Simulation summary

| Crystal | Space group | Method | Result |
|---|---|---|---|
| Fe₄GaTe | P6̄2m | r2SCAN | unit cell volume 303.7 Å³; number of atoms in the cell 18 |
| Mg2Zn2SnGeO8 | C2/m | r2SCAN | cell volume V 304.2 Å³; number of formula units Z 2 |
| Co3NiSi8 | I4/mmm | PET-OMat-S (machine-learned potential) | unit cell volume (24 atoms) 308.1 Å³ |
| RuAgZn₂ | P4/mmm | LDA | unit cell volume (4 atoms) 53.84 Å³ |
| ordered Hf₀.₅Zr₀.₅O₂ | P4̄m2 | LDA+U | cell volume V (6 atoms) 64.01 Å³; volume per atom 10.67 Å³ |
| Hg₃GeO₄ | P1 | PBEsol+D3(BJ) | volume of the conventional unit cell (Z = 1) 131.5 Å³; volume per atom 16.44 Å³ |
| Cu4SiGeSe6 | Cm | PET-OMat-S (machine-learned potential) | unit cell volume 524.0 Å³; number of atoms in the cell 24; volume per atom 21.84 Å³ |
| La₃₁Cr | Pm3̄m | r2SCAN | unit-cell volume 1193 Å³; number of formula units Z 1 |